1. hexagonal dipalladium silicide: TM density of states N(E) averaged over approximately E<sub>F</sub> ± 0.2 eV 0.212 states/eV per atom
2. MgSc<sub>8</sub>Zr<sub>2</sub> [C2/m, no. 12]: r2SCAN electric field gradient V<sub>zz</sub> at Mg 0.19 ×10²¹ V/m², EFG asymmetry parameter η at the Mg site 0.13, absolute value of eQV_zz/h at the magnesium nucleus 0.930 MHz, highest nuclear quadrupole resonance frequency of magnesium 0.278 MHz, electric field gradient V<sub>zz</sub> at Zr -2.35 ×10²¹ V/m², EFG asymmetry parameter η at the Zr site 0.97
3. Hg2NiTeO6 [R-3]: r²SCAN+U Te 5p orbital occupancy per atom 1.2, tellurium 5p band centre (filled states only, valence band top at zero) -5.70 eV, O 2p orbital occupancy per atom 5.1, oxygen 2p band centre (filled states only, valence band top at zero) -2.74 eV
4. CoGeNa<sub>2</sub>O<sub>4</sub> [Pc, no. 7]: r²SCAN+U and HSE06 optical dielectric constant 2.81, ε<sub>ion</sub> 3.09, refractive index (RI) 1.68, Δn 0.024, optical reflectivity at photon energies below E<sub>g</sub> 0.064, clamped-ion polarisability 9.61 Å³ per formula unit